Computed values

We ran r²SCAN on Co2ZnSi (Fm-3m) and found that its net moment is 0.00 μB/formula unit. We ran GGA-PBE on rhombohedral CrTiCN (R3m, #160) (remark: another spin order may be lower) and found that its net moment is 1.80 μB/formula unit. We ran r²SCAN on trigonal GeSi3O8 (P3221, #154) and found that its net moment is 0.00 μB/formula unit. We ran r²SCAN+U on triclinic RaV4O10 (P-1, #2) (remark: the magnetic order is undecided) and found that its net moment is 2.00 μB/formula unit. When rhombohedral LaRu3IrSb12 (R-3, #148) is calculated with r²SCAN, the net moment is 0.00 μB/formula unit. We ran r²SCAN on BeMoN2 (Pnnm) and found that its net moment is 0.00 μB/formula unit. We ran r²SCAN on CsCl-type ZrRu and found that its net moment is 0.00 μB/formula unit. When monoclinic VAu4 (C2/m, #12) is calculated with WC, the net moment is 0.00 μB/formula unit. When orthorhombic AISe (AgInSe2) (Pmc21, #26) is calculated with r²SCAN+rVV10, the net moment is 0.00 μB/formula unit. We ran r²SCAN on cubic calcium copper titanium oxide (CaCu3Ti4O12) (Im-3, #204) and found that its net moment is 0.00 μB/formula unit. We ran r²SCAN on orthorhombic Y2Fe4RhB4 (Fmmm, #69) and found that its net moment is 0.20 μB/formula unit. When trigonal CoNi4Cu3 (P3m1, #156) is calculated with GGA-PBEsol (remark: another spin order may be lower), the net moment is 3.70 μB/formula unit. We ran HSE on RuCo2Ni2 (C2/m) (remark: another spin order may be lower) and found that its net moment is 7.16 μB/formula unit. When CuFe2Sb2O8 (P-1) is calculated with r²SCAN, the net moment is 0.00 μB/formula unit. When hexagonal MnFeCo6Ni6 (P-6, #174) is calculated with r²SCAN (remark: another spin order may be lower), the net moment is 20.77 μB/formula unit. We ran r²SCAN+rVV10 on monoclinic K2AuBr4 (P2/m, #10) and found that its net moment is 0.00 μB/formula unit. When monoclinic CoCr2Te4 (C2/m, #12) is calculated with DFT-LDA, the net moment is 7.27 μB/formula unit. When triclinic CuTaO3F (P-1, #2) is calculated with r²SCAN+U, the net moment is 0.00 μB/formula unit. We ran r²SCAN on monoclinic SrCoSi2O6 (C2/c, #15) (remark: other calculations of this phase find no net moment) and found that its net moment is 3.0 μB/formula unit. We ran HSE on rhombohedral BeSiO3 (R-3c, #167) and found that its net moment is 0.00 μB/formula unit. We ran r²SCAN on tetragonal FeNi4 (I4/m, #87) and found that its net moment is 5.82 μB/formula unit. When tetragonal Fe3PtPd (P4mm, #99) is calculated with GGA-PBEsol (remark: another spin order may be lower), the net moment is 8.87 μB/formula unit. When hexagonal Mn3Sn (P63/mmc, #194) is calculated with r²SCAN (remark: other calculations of this phase find no net moment), the net moment is 9.20 μB/formula unit. We ran r²SCAN+D4 on orthorhombic BiIBrCl (Pnma, #62) and found that its net moment is 0.00 μB/formula unit. When triclinic Ca7BeGe16O40 (P1, #1) is calculated with HSE, the net moment is 0.00 μB/formula unit. When Na2SnSe3 (P21/c) is calculated with r²SCAN+rVV10, the net moment is 0.00 μB/formula unit. When cubic lead(II) zirconate is calculated with HSE, the net moment is 0.00 μB/formula unit. We ran r²SCAN+U on monoclinic PuNbO4 (C2/c, #15) and found that its net moment is 0.00 μB/formula unit. We ran revPBE+D3 on 1T-vanadium(IV) selenide (P-3m1, #164) (remark: in its own antiferromagnetic order) and found that its net moment is 0.00 μB/formula unit. We ran r²SCAN+rVV10 on hexagonal BaPd2Ga (P63/mmc, #194) and found that its net moment is 0.00 μB/formula unit. We ran r²SCAN on orthorhombic In2VO4(AsO4) (Amm2, #38) and found that its net moment is 0.00 μB/formula unit. We ran r²SCAN+rVV10 on TiGe2N4 (P-3m1) and found that its net moment is 0.00 μB/formula unit.